| compound | symmetry | method | result |
|---|---|---|---|
| rhombohedral RbErS₂ | R-3m, no. 166 | SevenNet-0 (machine-learned potential) | unit cell volume (hexagonal axes, 12 atoms) 327.0 Å³ |
| monoclinic Ca₂AgCu₂ | C2/c, no. 15 | PBEsol | unit-cell volume (Z = 4) 411.1 Å³ |
| tetragonal CaOsO₄ | I4₁/a, no. 88 | SevenNet-0 (machine-learned potential) | volume of the unit cell (24 atoms) 326.2 Å³ |
| delafossite silver aluminate | R-3m, no. 166 | PBE | volume of the conventional unit cell (hexagonal axes) 137.2 Å³; number of atoms in the cell 12; volume per atom 11.44 Å³ |
| orthorhombic BaNi₂As₄ | Fddd, no. 70 | PBE | unit-cell volume 1202 Å³; number of atoms in the cell 56; volume per atom 21.46 Å³ |
| tetragonal Ba₅Lu₂Hf₂O₁₁F₂ | I4/mmm, no. 139 | r²SCAN | unit cell volume (Z = 2) 705.8 Å³; volume per atom 16.04 Å³ |
| Y4InCu3 | Im-3m | PBEsol | unit cell volume 349.0 Å³; number of formula units Z 2 |
| trigonal CsSnSb | P3m1, no. 156 | PBEsol | volume of the unit cell (3 atoms) 119.6 Å³; volume per atom 39.88 Å³ |
| tetragonal AgCu₈ | I4/mmm, no. 139 | BEEF-vdW | unit cell volume 234.4 Å³; number of formula units Z 2 |
| Li7Rh | Fmm2 | r²SCAN | unit-cell volume (Z = 4) 515.5 Å³ |
| triclinic Ta₄Nb₃Mo₂ | P-1, no. 2 | r²SCAN | volume of the unit cell (Z = 2) 313.4 Å³ |
| tetragonal CoPt₂Ni₃Si₆ | P4mm, no. 99 | optB88-vdW | volume of the conventional unit cell (12 atoms) 156.4 Å³; volume per atom 13.03 Å³ |
| monoclinic ZrTa₂SnSe₈ | P2/m, no. 10 | SCAN+rVV10 | volume of the unit cell 296.1 Å³; number of formula units Z 1; volume per atom 24.67 Å³ |
| stishovite (SiO2) | P42/mnm | PBE | volume of the unit cell 48.62 Å³; number of formula units Z 2 |
| orthorhombic TaPdGeSi | Pmn2₁, no. 31 | PBEsol | unit-cell volume 126.0 Å³; number of formula units Z 2 |
| tetragonal LaPtPb₃ | I4mm, no. 107 | AM05 | conventional cell volume (Z = 2) 279.5 Å³ |